Calculated properties

formula & symmetry & functional & result \\
\hline
MgAgCl$_{3}$ & P2$_{1}$/m, no. 11 & r2SCAN meta-GGA & unit-cell volume (Z = 2) 230.6 Å³ \\
Ga$_{4}$AlN$_{4}$P & R3m, no. 160 & HSE12s & unit-cell volume (hexagonal axes, Z = 3) 378.7 Å³ \\